Simulation summary

With r2SCAN+rVV10, we obtain for SnLa6P4 (Cmcm) a cell volume of 1323 Å³ and a number of formula units Z of 4.

Calculations on CuPd2V (I4/mmm) with HSE06 yield a cell volume (Z = 2) of 113.7 Å³.

Calculations on Al2B4N5Sb (P3m1) with PBE+D3(BJ) yield a cell volume (Z = 1) of 119.0 Å³.

Calculations on YRb3F6 (Fm-3m) with r2SCAN+rVV10 yield a cell volume of 857.2 Å³ and a number of formula units Z of 4.

With PBEsol, we obtain for In4ScN5 (I-4m2) a cell volume of 304.2 Å³ and a number of formula units Z of 2.

Calculations on Ba4Ge2Bi5 (P2/m) with r2SCAN+rVV10 yield a cell volume (11 atoms) of 390.4 Å³.

With LDA, we obtain for delta′-niobium(III) nitride a cell volume of 40.60 Å³ and a number of formula units Z of 2.

With r2SCAN+rVV10, we obtain for Ni4HfP2 (P42/mnm) a cell volume of 165.4 Å³ and a number of atoms in the cell of 14.